Computed values

1. ZrPdAuSn (F4̄3m): RPA@r2SCAN formation energy -0.6 eV/atom
2. MgCdTe₂ (Amm2): hybrid DFT (HSE06) electronic permittivity 5.79, refractive index 2.41, birefringence 0.133, reflectance below the gap 0.170, electronic polarisability 19.9 Å³ per formula unit
3. CeFe₂Al₈ (Pbam): DFT (r2SCAN) mean Bader charge (Ce) 1.19 e, mean Bader charge (Fe) -4.11 e, mean Bader charge (Al) 0.88 e
4. YBiO4 (P2/c), Y vacancy: r2SCAN with HSE06 band edges transition level above valence band (-1/-3) 1.98 eV, transition level below conduction band (-1/-3) 0.18 eV
5. SrPd (P6₃/mmc): DFT (r2SCAN) interband ε2 (3 eV) 6.9, interband ε2 (5 eV) 4.2
6. tin niobate (SnNb₂O₆) (C2/c), indium-on-tin substitution (In_{Sn}): DD-RSH-CAM transition level above valence band (+1/0) 1.18 eV, transition level below conduction band (+1/0) 1.65 eV, transition level above valence band (0/-1) 1.53 eV, transition level below conduction band (0/-1) 1.30 eV
7. monoclinic hafnium dioxide (P2₁/c), indium–aluminum complex (In_{Hf}–Al_{Hf}): DFT (r2SCAN) (remark: the host may rearrange around Al_Hf–In_Hf(0)) binding energy (positive if they attract) (Al_Hf(0) + In_Hf(0) → Al_Hf–In_Hf(0)) 1.18 eV
8. CuFeCr₂O₇ (P1): r2SCAN+U other spins edge below the valence band top 1.09 eV, other spins edge above the conduction band bottom 1.24 eV
9. FeAl₃Si₂ (Pbcn), at 600 kelvin: DFT (r2SCAN) median free path (heat carriers) 17 nm, median speed (heat carriers) 4.4 km/s, median lifetime (heat carriers) 3.2 ps
10. ScAu8Zn4 (I4/mmm): DFT (r2SCAN) nearest neighbours (Au–Zn) 2.66 Å, nearest neighbours (Sc–Au) 2.88 Å
11. MgHg₂Se₃ (Imm2), (010) face: band alignment in G0W0 (on r2SCAN's bands) surface ionisation energy by G0W0 at the most stable face 6.82 eV, surface electron affinity by G0W0 5.73 eV
12. PdPt7 (Fm-3m), no spin: DFT (r2SCAN) volume 15 Å³/atom